Sr$_{2}$ZrPbO$_{6}$ (space group Pmm2) was studied in r²SCAN+rVV10, where its unit cell volume (10 atoms) equals 146.7 Å³. Within PBEsol, CdSb (space group Pbca) is found to have a unit cell volume (Z = 8) of 454.1 Å³ and a volume per atom of 28.38 Å³. Sr$_{2}$Ag$_{2}$NiO$_{2}$Se$_{2}$ (space group I4/mmm) was studied in PBEsol, where its unit cell volume (Z = 2) equals 312.5 Å³. Within rigid-ion Morse (force field), Ba$_{6}$SnO$_{8}$ (space group Fm$\bar{3}$m) is found to have a unit cell volume (Z = 4) of 1254 Å³. RhPt$_{12}$Sb$_{3}$ (space group P4/mmm) was studied in r2SCAN, where its unit cell volume (16 atoms) equals 261.3 Å³. Ca$_{2}$ScSi$_{2}$ (space group P4/mbm) was studied in r2SCAN, where its unit cell volume equals 239.0 Å³ and its number of formula units Z equals 2. 8H-zinc monosulfide was studied in Stillinger-Weber (force field), where its unit cell volume (16 atoms) equals 316.0 Å³. K$_{9}$Te$_{3}$H$_{2}$F (space group P$\bar{3}$m1) was studied in PET-MAD-S 1.6 (machine-learned potential), where its unit cell volume equals 442.8 Å³ and its number of atoms in the cell equals 15.